Calculated properties

DFT (LDA) gives Mg2ZnGa3 in P6_3/mmc, no. 194 a magnetic moment of 0.00 Bohr magnetons per atom. DFT-PBE predicts that YCd3In4 in P4/mmm, no. 123 has a magnetic moment of 0.00 Bohr magnetons per atom. r2SCAN+rVV10 predicts that Sb2Te2Se in P2_1/m, no. 11 has a magnetic moment of 0.00 Bohr magnetons per atom. DFT-r2SCAN gives rhodium vanadate (RhVO4) in Cc, no. 9 a magnetic moment of 0.00 Bohr magnetons per atom. r2SCAN+rVV10 predicts that Pb(SCN)Cl in Pnma, no. 62 has a magnetic moment of 0.00 Bohr magnetons per atom. DFT-r2SCAN predicts that Cs4P2O7 in C2, no. 5 has a magnetic moment of 0.00 Bohr magnetons per atom. r2SCAN+U gives PbFeGe3O7(OH)2·H2O in P2_1/m, no. 11 a magnetic moment of 0.00 Bohr magnetons per atom. DFT-r2SCAN predicts that HoPdIn in P-62m, no. 189 (remark: 4f moments left out) has a magnetic moment of 0.00 Bohr magnetons per atom. r2SCAN+rVV10 gives Sr3PBr3 in Pm-3m, no. 221 a magnetic moment of 0.00 Bohr magnetons per atom. r2SCAN+U gives TlNbCl3 in P-6, no. 174 a magnetic moment of 0.00 Bohr magnetons per atom. DFT-r2SCAN gives Rb2TcOF4 in Cmc2_1, no. 36 a magnetic moment of 0.00 Bohr magnetons per atom. DFT-r2SCAN gives Cs3PaO4 in Pmmm a magnetic moment of 0.00 Bohr magnetons per atom. vdW-DF3-opt2 predicts that alpha-SnO in P4/nmm has a magnetic moment of 0.00 Bohr magnetons per atom. DFT-r2SCAN gives Gd3Mg in I4/mmm, no. 139 a magnetic moment of 6.22 Bohr magnetons per atom. DFT-r2SCAN predicts that TaNbSe2Cl2 in Pmn21 has a magnetic moment of 0.00 Bohr magnetons per atom. DFT-r2SCAN gives Rb3Ba2BiI4 in P2/m, no. 10 a magnetic moment of 0.00 Bohr magnetons per atom. r2SCAN+rVV10 predicts that ordered Ga0.5Al0.5Cl2 in Pnna, no. 52 has a magnetic moment of 0.00 Bohr magnetons per atom. optB86b-vdW gives thallium(I) orthoborate (Tl3BO3) in P6_3/m, no. 176 a magnetic moment of 0.00 Bohr magnetons per atom. DFT-r2SCAN gives MnPt6In in Fm-3m, no. 225 a magnetic moment of 0.00 Bohr magnetons per atom. r2SCAN+rVV10 gives PbBi2Se4 in R3m, no. 160 a magnetic moment of 0.00 Bohr magnetons per atom. DFT-r2SCAN predicts that CuNi2Cl7 in P-3 has a magnetic moment of 0.20 Bohr magnetons per atom. r2SCAN+U gives Tl2MoBr6 in C2/m, no. 12 a magnetic moment of 0.00 Bohr magnetons per atom. DFT-r2SCAN predicts that rubidium hexafluoroantimonate (RbSbF6) in R-3, no. 148 has a magnetic moment of 0.00 Bohr magnetons per atom. DFT-r2SCAN gives KGdBe2Ge2 in P-3m1, no. 164 a magnetic moment of 1.19 Bohr magnetons per atom.